Simulation summary

## α-quartz GeO2 (P3121), Y on Ge's site next to a vacancy of O
PBE0 results
remark: the host may rearrange around Y_Ge–v_O(-1)
transition level above valence band (+1/-1): 4.05 eV

## InCu2TlCl6 (#148), at 2 GPa
SCAN0 results
computed band gap: 4.10 eV

## Pt6MoTa (#25)
r²SCAN results
shear modulus: 104 GPa
Young's modulus: 278 GPa
Poisson ratio: 0.34
density: 19.5 g/cm³
hydrostatic bulk modulus: 287 GPa
universal anisotropy index: 0.50

## GaTi4C2 (#63)
r²SCAN results
bulk modulus: 179 GPa

## Zn7Pd2Y3 (#166)
r²SCAN results
field gradient Vzz (Pd): -1.17 ×10²¹ V/m²
field gradient's asymmetry (Pd): 0.00
quadrupole coupling size (Pd): 18.7 MHz
highest NQR line (Pd): 5.61 MHz

## a-Ta–Ga–Ba–O (21.6 at.% Ta, 6.1 at.% Ga, 4.5 at.% Ba and 67.7 at.% O)
r²SCAN+rVV10 results
remark: a learned potential made the glass
density: 7.12 g/cm³

## Al5Cu6W (#65)
PBEsol results
formation energy: -0.08 eV/atom

## NpOF4 (#87)
HSE06 results
computed least direct gap: 3.91 eV

## AlLaO3 (#2)
r²SCAN results
energy above hull: 99 meV/atom
cohesive energy: 6.73 eV/atom
density: 4.67 g/cm³
measured: AlLaO3 (rhombohedral perovskite, R-3c): density = 6.51 g/cm³

## LiBC (#194)
HSE06 results
computed least direct gap: 1.95 eV

## MgIr4Zn2Ge (P4/mmm)
r²SCAN results
states at Fermi level with spin-orbit coupling: 0.25 per eV per atom

## Ra2LuAmO6 (Fm-3m)
r²SCAN results
volume: 16.3 Å³/atom

## InOBr (#59)
r²SCAN+rVV10 results
energy above hull: 0.0 meV/atom
cohesive energy: 3.84 eV/atom
density: 5.49 g/cm³

## ZnFe2MoN (#123)
r²SCAN + spin-orbit coupling results
orbital moments (spins along c, Fe): 0.071 μB
orbital moments (spins along a, N): 0.000 μB

## Al4Co8Fe3Zr (#221)
r²SCAN results
formation energy: -0.38 eV/atom

## MgPt7Ge2 (I4/mmm)
r²SCAN results
reflectance (450 nm): 60 %
reflectance (550 nm): 62 %
reflectance (633 nm): 62 %
reflectance (650 nm): 62 %

## CaLaPt2Zn2 (P-3m1)
r²SCAN results
states at Fermi level with spin-orbit coupling: 0.54 per eV per atom
cohesive energy with spin-orbit coupling: 4.06 eV/atom

## AlGaTe3 (#9), H(i) defect
r²SCAN+rVV10 with HSE06 band edges results
transition level above valence band (+1/-1): 0.71 eV
transition level below conduction band (+1/-1): 0.69 eV

## CaFe2O4-type La2BaO4, N(O) defect, site 4c at 0.29 0.25 0.82
r²SCAN with HSE06 band edges results
emission width at 300 K (electron capture at charge 0): 0.58 eV

## ordered Ga0.7Al0.3 (#12)
r²SCAN results
volume: 17.1 Å³/atom

## La6Co2Ru (C2/m)
r²SCAN results
net magnetic moment: 0.00 μB/atom

## Ag2MgSiSe4 (I-42m), electrons
r²SCAN + spin-orbit coupling results
Seebeck coefficient at 600 K (doping 1e+18 per cm³): -362 μV/K
Seebeck coefficient at 600 K (doping 1e+19 per cm³): -178 μV/K
Seebeck coefficient at 600 K (doping 1e+20 per cm³): -57 μV/K

## ordered YAs0.25Sb0.75 (#65)
SCAN+rVV10 results
density of states within about 0.2 eV of the Fermi level: 0.114 states/eV per atom

## CuIrRhTi (#47)
r²SCAN results
computed band gap with spin-orbit coupling: 0.00 eV